First-principles data

K2LiAlP2 in Ibam, Li on Al's site; r2SCAN with HSE06 band edges (remark: further charges may be stable); transition level above valence band (-1/-2): 1.02 eV; transition level below conduction band (-1/-2): 1.62 eV
HP2-SiS2, S-on-Si antisite defect (SSi), Wyckoff position 4e at (0.2, 0.13, 0.66); r2SCAN with HSE06 band edges; transition level above valence band (+2/+1): 0.99 eV; transition level below conduction band (+2/+1): 2.87 eV; transition level above valence band (+1/0): 1.16 eV; transition level below conduction band (+1/0): 2.70 eV; transition level above valence band (0/-1): 2.34 eV; transition level below conduction band (0/-1): 1.52 eV
MgZnS2 in P-4m2, S on Zn's site; HSE06 (remark: further charges may be stable); transition level above valence band (+2/+1): 0.48 eV; transition level below conduction band (+2/+1): 3.32 eV; transition level above valence band (+1/0): 0.79 eV; transition level below conduction band (+1/0): 3.02 eV; transition level above valence band (0/-2): 2.23 eV; transition level below conduction band (0/-2): 1.57 eV
Li2Mg2P3O9N in P213, no. 198, interstitial H (H_i); r2SCAN with HSE06 band edges; transition level above valence band (+1/-1): 4.23 eV; transition level below conduction band (+1/-1): 3.23 eV
perovskite CaZrS3, F-on-S substitution (FS), 4c (0.46, 0.25, 0.63); HSE06; transition level above valence band (+1/0): 2.03 eV; transition level below conduction band (+1/0): 0.00 eV
SiO2 in C2221, no. 20, F-on-O substitution (FO), 8c (0.16, 0.22, 0.95); DD-RSH-CAM; transition level above valence band (+1/0): 7.52 eV; transition level below conduction band (+1/0): 3.50 eV; transition level above valence band (0/-1): 7.96 eV; transition level below conduction band (0/-1): 3.06 eV
α-Al2O3 in R-3c, no. 167, complex formed by an O monovacancy and a F-on-O substitution (VO–FO); HSE06 (remark: F_O–v_O(-2) has rearranged away from the named sites); transition level above valence band (-1/-2): 7.94 eV; transition level below conduction band (-1/-2): 0.17 eV
MgZn2Se3 in Cc, no. 9, Mg monovacancy (VMg); HSE06; transition level above valence band (-1/-2): 1.05 eV; transition level below conduction band (-1/-2): 1.74 eV
BaSrMgSi2O7 in P21, no. 4, Al-on-Si substitution (AlSi), crystallographic site 2a located at 0.46, 0.2, 0.88; r2SCAN with HSE06 band edges; transition level above valence band (0/-1): 2.00 eV; transition level below conduction band (0/-1): 4.30 eV
CaTe2O5 in P21/c, Sb on Te's site, site 4e at 0.35 0.14 0.49; HSE06; transition level above valence band (+1/-1): 1.60 eV; transition level below conduction band (+1/-1): 3.12 eV
cubic spinel AgIn5S8 in F-43m, no. 216, Mn-on-In substitution (MnIn), Wyckoff position 16e at (0.63, 0.63, 0.63); DD-RSH-CAM; transition level above valence band (+1/0): 0.30 eV; transition level below conduction band (+1/0): 0.98 eV; transition level above valence band (0/-1): 0.62 eV; transition level below conduction band (0/-1): 0.66 eV
CaGa2Se4 in Fddd, no. 70, Ga-on-Se antisite defect (GaSe), 32h site at (0.0, 0.09, 0.25); HSE06 (remark: further charges may be stable); transition level above valence band (-1/-2): 2.36 eV; transition level below conduction band (-1/-2): 0.67 eV